Crystal; Symmetry; Theory; Remark; Result
HgZn6O7; C2/m; MACE-MPA-0 (machine-learned potential); -; "cell volume V 316.3 Å³; number of atoms in the cell 28"
AgGaGeSiP4; I-4; r2SCAN meta-GGA; -; "cell volume V (16 atoms) 321.1 Å³; volume per atom 20.07 Å³"
WAs2; Cmc21; PET-OMat-S (machine-learned potential); -; "cell volume V (12 atoms) 209.1 Å³; volume per atom 17.42 Å³"
WMoS4; C2/m; PET-OMAD-S+D3(BJ) (machine-learned potential); -; "cell volume V 393.7 Å³; number of formula units Z 4; volume per atom 16.40 Å³"
Y6FeBr10; P-1; r²SCAN+rVV10; -; "cell volume V 511.7 Å³; number of formula units Z 1"
NaPbYBr6; P-31c; r²SCAN+rVV10; -; cell volume V (Z = 2) 588.2 Å³
rock-salt GeS; Fm-3m; RPBE; -; "cell volume V 165.0 Å³; number of atoms in the cell 8; volume per atom 20.62 Å³"
Li2BC2; I4/mmm; DFT (PBE); -; "cell volume V 99.44 Å³; number of formula units Z 2; volume per atom 9.944 Å³"
Sc2SiSe; I41/amd; r2SCAN meta-GGA; -; "cell volume V 328.5 Å³; number of formula units Z 4"
In3Ga2Al2Sb7; I-4m2; DFT-LDA; -; "cell volume V 851.7 Å³; number of atoms in the cell 28"
RbYF4; Cmcm; r2SCAN meta-GGA; -; cell volume V (24 atoms) 487.9 Å³
KCuO2; Immm; r²SCAN+U; -; cell volume V (Z = 4) 276.0 Å³
TiC; Cmmm; HSE06 hybrid DFT; -; cell volume V (Z = 2) 42.06 Å³
ZrCuBe; P63/mmc; r2SCAN meta-GGA; -; "cell volume V 87.96 Å³; number of formula units Z 2"
CoCu; P3m1; PET-OMat-S (machine-learned potential); -; "cell volume V (8 atoms) 90.66 Å³; volume per atom 11.33 Å³"
Mo2Se3Te; P2/m; rev-vdW-DF2; -; "cell volume V 262.1 Å³; number of formula units Z 2"
K2CaCdBi2; P-4m2; HISS; -; cell volume V (Z = 1) 220.5 Å³
La2Sc3Ta4N11; C2/m; DFT (PBE); -; "cell volume V (Z = 2) 491.2 Å³; volume per atom 12.28 Å³"
LiIrTe2; P-3m1; PET-OMAD-S (machine-learned potential); -; cell volume V (4 atoms) 84.01 Å³
low quartz (SiO2); -; r2SCAN meta-GGA; -; "cell volume V 113.6 Å³; number of formula units Z 3"
NbWB2; Amm2; r2SCAN meta-GGA; -; cell volume V (Z = 2) 86.64 Å³
C23H11F5O2S2; P-1; PET-OMat-S+D3(BJ) (machine-learned potential); doubtful: the cell isn't fully relaxed; cell volume V (Z = 2) 922.3 Å³
UPb2TeO8; P21/c; r²SCAN+rVV10; -; cell volume V (24 atoms) 351.8 Å³
SmIn6Sb; Cmcm; r2SCAN meta-GGA; -; "cell volume V (Z = 4) 873.0 Å³; volume per atom 27.28 Å³"
VPd2Cu; I4/mmm; r2SCAN meta-GGA; -; "cell volume V 110.2 Å³; number of formula units Z 2; volume per atom 13.77 Å³"
rhombohedral perovskite LaAlO3; -; r²SCAN+rVV10; -; "cell volume V (hexagonal axes) 324.3 Å³; number of formula units Z 6"
Ca2Pt2P; C2/c; r2SCAN meta-GGA; -; "cell volume V 399.4 Å³; number of formula units Z 4"
MgAl2HfO6; P4/mmm; r2SCAN meta-GGA; -; cell volume V (10 atoms) 93.95 Å³
CsYCd8; C2/m; DFT (PBE); -; "cell volume V (Z = 2) 660.0 Å³; volume per atom 33.00 Å³"
BaIrIn3; Pm-3m; r2SCAN meta-GGA; -; "cell volume V (5 atoms) 140.3 Å³; volume per atom 28.06 Å³"
MnRuZn4; Immm; MACE-MPA-0 (machine-learned potential); not the ground state; "cell volume V 168.3 Å³; number of formula units Z 2"
Ti4W5; P-3m1; r2SCAN meta-GGA; -; "cell volume V (9 atoms) 144.1 Å³; volume per atom 16.01 Å³"